DFT results

| Formula | Space group | Case | Functional | Remark | Result |
|---|---|---|---|---|---|
| TiMo7 | P4/mmm | - | r²SCAN | - | lowest optical-branch frequency at the BZ center (negative for an imaginary mode) 153.9 1/cm |
| Ni3Zn/a-ZrO2 interface | - | - | r²SCAN with HSE06 band edges | a learned potential made the glass; doubtful | Schottky barrier to the valence band 3.61 eV |
| LiTaIrAl | F-43m | - | DFT-LDA | - | volume per atom 14 Å3/atom |
| silver zinc tin sulfide | I-42m | +1% biaxial strain in the (110) plane, other dimensions held | GGA-PBEsol | - | E(ε) − E(0) 2.070 meV per atom; half-trace of the in-plane stress tensor (compression negative) 1.458 GPa |
| AgTe2S | Cm | - | r²SCAN+rVV10 | - | L* (CIELAB colour) 81; CIELAB a* (+ red, − green) -2; b* -2; C* 3 |
| Ti6AgGa | P-6m2 | - | LDA+SOC | doubtful: the average over energy may be far from the value at the Fermi level itself, and can even change the other way | DOS within ~0.2 eV of E_F 1.512 states/eV per atom |
| ErPt2Si2 | I4/mmm | - | r²SCAN | - | volume per atom 17 Å3/atom |
| SrCa5Zn4Ga2 | P3m1 | - | r²SCAN | - | DOS within ~0.4 eV of E_F 0.565 states/eV per atom; ΔH_mix relative to Ca3Zn2Ga (P-3m1) and Sr3Zn2Ga (P-3m1) 10.55 meV per atom |